formula; space group; method; result
Cs3RbAu2P2; Pm; PBEsol+U; "conventional cell volume 261.4 Å³; number of formula units Z 1"
BaCa2P2; P-3m1; r2SCAN+rVV10; "cell volume V 152.7 Å³; number of atoms in the cell 5; volume per atom 30.54 Å³"
beta-SrCN2; R-3m; AM05; unit-cell volume (hexagonal axes, 12 atoms) 207.5 Å³
CdAl12Sn5O24; Pm; r2SCANh; "cell volume V 599.8 Å³; number of formula units Z 1"
Cd(HF)F2·H2O; Cmc2_1; HSE06+D3; volume of the conventional unit cell (32 atoms) 348.2 Å³
YAl4N5; I4/m; SevenNet-0 (machine-learned potential); "cell volume V 198.9 Å³; number of formula units Z 2"
CaCoCrWSe6; P3m1; DFT (r2SCAN); "volume of the conventional unit cell 212.9 Å³; number of formula units Z 1; volume per atom 21.29 Å³"
NpRu2Zn; R-3m; DFT (PBE); volume of the conventional unit cell (hexagonal axes, 36 atoms) 616.0 Å³
marcasite-type FeSe2; -; BEEF-vdW; "conventional cell volume 102.2 Å³; number of atoms in the cell 6"
K2Hg2Sb2Te5S; Pmn21; r2SCANh; "volume of the unit cell 883.7 Å³; number of formula units Z 2"
FePt; Pmma; EAM (force field); "volume of the unit cell 50.77 Å³; number of atoms in the cell 4"
CsBr; P6_3/mmc; PET-OMAD-S (machine-learned potential); unit cell volume (4 atoms) 185.0 Å³